{"compound": "trigonal Eu₂H₃Cl", "space_group": "P3̄m1, No. 164", "method": "r2SCAN meta-GGA", "vibrational entropy at 50 K [J/(mol K)]": 21.6, "vibrational entropy at 100 K [J/(mol K)]": 56.4, "vibrational entropy at 200 K [J/(mol K)]": 105.0, "vibrational entropy at 298 K [J/(mol K)]": 140.4, "vibrational entropy at 600 K [J/(mol K)]": 219.0, "vibrational entropy at 1000 K [J/(mol K)]": 287.4}
{"compound": "Ti4C3N", "space_group": "Pm-3m", "method": "r2SCAN meta-GGA", "heat capacity Cv at 50 K [J/(mol K)]": 4.8, "heat capacity Cv at 100 K [J/(mol K)]": 32.8, "heat capacity Cv at 200 K [J/(mol K)]": 97.6, "heat capacity Cv at 298 K [J/(mol K)]": 137.6, "heat capacity Cv at 600 K [J/(mol K)]": 180.0, "heat capacity Cv at 1000 K [J/(mol K)]": 192.0}
{"compound": "Ca3Mg2Sn4", "space_group": "C2/m", "method": "r2SCAN meta-GGA", "hull distance [meV per atom]": 43, "E_coh [eV/atom]": 3.10, "density of states at the Fermi energy [per eV per atom]": 0.21, "unrenormalised electronic heat capacity coefficient [mJ/(mol K²)]": 4.41, "volumetric mass density [g cm⁻³]": 4.22, "formation enthalpy with spin-orbit coupling [eV/atom]": -0.574}
{"compound": "SrPdPtSi2", "space_group": "I-4m2", "method": "r2SCAN meta-GGA", "hull distance [meV per atom]": 29, "E_coh [eV/atom]": 5.04, "density of states at the Fermi energy [per eV per atom]": 0.51, "unrenormalised electronic heat capacity coefficient [mJ/(mol K²)]": 5.95, "volumetric mass density [g cm⁻³]": 7.99, "formation enthalpy with spin-orbit coupling [eV/atom]": -0.844}
{"compound": "hexagonal LiSrP", "space_group": "P6₃/mmc, No. 194", "method": "r2SCAN meta-GGA", "heat capacity Cv at 50 K [J/(mol K)]": 17.1, "heat capacity Cv at 100 K [J/(mol K)]": 38.4, "heat capacity Cv at 200 K [J/(mol K)]": 59.4, "heat capacity Cv at 298 K [J/(mol K)]": 66.9, "heat capacity Cv at 600 K [J/(mol K)]": 72.6, "heat capacity Cv at 1000 K [J/(mol K)]": 74.1}
{"compound": "tetragonal Sc₂Ni₄ZnGe₃", "space_group": "P4̄m2, No. 115", "method": "r2SCAN meta-GGA", "hull distance [meV per atom]": 68, "E_coh [eV/atom]": 4.54, "density of states at the Fermi energy [per eV per atom]": 0.55, "unrenormalised electronic heat capacity coefficient [mJ/(mol K²)]": 13.0, "volumetric mass density [g cm⁻³]": 6.89}
{"compound": "orthorhombic Ba₄AuN", "space_group": "Cmcm, No. 63", "method": "r2SCAN meta-GGA", "hull distance [meV per atom]": 29, "E_coh [eV/atom]": 3.27, "density of states at the Fermi energy [per eV per atom]": 0.58, "unrenormalised electronic heat capacity coefficient [mJ/(mol K²)]": 8.22, "volumetric mass density [g cm⁻³]": 5.00, "formation enthalpy with spin-orbit coupling [eV/atom]": -0.542}
{"compound": "V8Cr", "space_group": "I4/mmm", "method": "r2SCAN meta-GGA", "hull distance [meV per atom]": 10, "E_coh [eV/atom]": 4.53, "density of states at the Fermi energy [per eV per atom]": 1.27, "unrenormalised electronic heat capacity coefficient [mJ/(mol K²)]": 27.00, "volumetric mass density [g cm⁻³]": 6.45}